First-principles data

intermetallic V2MoRh (P4/mmm)
functional: r²SCAN
λ at the reflectance dip: 420 nm
dip reflectivity R_dip: 59 %

intermetallic YScIn (I4mm)
functional: r²SCAN
λ at the reflectance dip: 530 nm
dip reflectivity R_dip: 47 %

strontium platinum germanide (SrPtGe) (P-6m2)
functional: r²SCAN
λ at the reflectance dip: 400 nm
dip reflectivity R_dip: 33 %

Hf4CTe5 (C2/m)
functional: r²SCAN
λ at the reflectance dip: 390 nm
dip reflectivity R_dip: 33 %

intermetallic V2CoNi (P4/mmm)
functional: r²SCAN
λ at the reflectance dip: 430 nm
dip reflectivity R_dip: 58 %

intermetallic TiPd4Au4 (I4/mmm)
functional: r²SCAN
λ at the reflectance dip: 520 nm
dip reflectivity R_dip: 62 %

intermetallic Ti3Mo2Pt (P4/mmm)
functional: r²SCAN
λ at the reflectance dip: 420 nm
dip reflectivity R_dip: 48 %

intermetallic Sr2Mg3GaSn4 (P-4m2)
functional: r²SCAN
λ at the reflectance dip: 560 nm
dip reflectivity R_dip: 48 %

Y2Zn7In (P-4m2)
functional: r²SCAN
λ at the reflectance dip: 580 nm
dip reflectivity R_dip: 45 %

cerium osmium silicide (CeOsSi) (P4/nmm)
functional: r²SCAN
λ at the reflectance dip: 510 nm
dip reflectivity R_dip: 40 %

calcium palladium germanide (Ca3Pd2Ge3) (Cmcm)
functional: r²SCAN
λ at the reflectance dip: 700 nm
dip reflectivity R_dip: 40 %

Y2Cu2GeSi (P-6m2)
functional: r²SCAN
λ at the reflectance dip: 470 nm
dip reflectivity R_dip: 32 %

intermetallic MgHfAgIn (P4mm)
functional: r²SCAN
λ at the reflectance dip: 490 nm
dip reflectivity R_dip: 54 %

lanthanum rhodium indium germanide (La3Rh2In3Ge) (P-62m)
functional: r²SCAN
λ at the reflectance dip: 690 nm
dip reflectivity R_dip: 52 %